DFT results

r2SCAN meta-GGA predicts that barium calcium beryllium nitride (Ba3CaBe2N4) (Amm2) has a volume of the unit cell (20 atoms) of 382.9 Å³ and a volume per atom of 19.14 Å³. revPBE gives RbAuC2N2 (R-3) a volume of the conventional unit cell (hexagonal axes, 54 atoms) of 1582 Å³. r2SCAN meta-GGA predicts that NaCuS (P4/nmm) has a conventional cell volume (Z = 2) of 99.06 Å³. DFT (PBEsol) gives MgLaPd2Al intermetallic (I-4m2) a unit-cell volume (Z = 2) of 200.8 Å³. PET-MAD-S 1.6 (machine-learned potential) predicts that S (C2/m) has a unit cell volume of 119.0 Å³ and a number of atoms in the cell of 6. DFT (PBEsol) predicts that cerium zinc nickel nitride (Ce2ZnNiN) (P4/mmm) has a unit cell volume (5 atoms) of 88.72 Å³ and a volume per atom of 17.74 Å³. HSE06 hybrid DFT predicts that lanthanum yttrium lutetium silicide (LaY6LuSi8) (Cm) has a unit cell volume (Z = 2) of 704.8 Å³. r2SCAN+rVV10 predicts that La5RhSb4 (P4/nmm) has a cell volume (20 atoms) of 662.0 Å³ and a volume per atom of 33.10 Å³. r2SCAN+rVV10 predicts that bismuth platinum bromide (BiPtBr) (F-43m) has a cell volume V of 1392 Å³, a number of formula units Z of 16 and a volume per atom of 29.01 Å³. PET-OMAD-S (machine-learned potential) gives Ag4Pt2InAl intermetallic (P-6m2) a cell volume of 141.9 Å³, a number of formula units Z of 1 and a volume per atom of 17.74 Å³. r2SCAN meta-GGA predicts that rhombohedral Al4C3 has a unit cell volume (hexagonal axes, 21 atoms) of 240.0 Å³. r2SCAN meta-GGA gives lanthanum magnesium silicide (La6MgSi2) (Immm) a unit cell volume (36 atoms) of 1156 Å³. DFT (PBEsol) predicts that Ir3Co5 intermetallic (Pmm2) has a unit cell volume of 94.26 Å³, a number of atoms in the cell of 8 and a volume per atom of 11.78 Å³. r2SCAN meta-GGA predicts that TiAu4Al intermetallic (Cmmm) has a cell volume V of 198.6 Å³ and a number of formula units Z of 2. r2SCAN meta-GGA gives Mg2SeTe (R-3m) a cell volume (hexagonal axes, 12 atoms) of 279.3 Å³. r2SCAN meta-GGA gives magnesium titanium boride (Mg2TiB6) (P6/mmm) a volume of the unit cell (27 atoms) of 248.1 Å³ and a volume per atom of 9.190 Å³.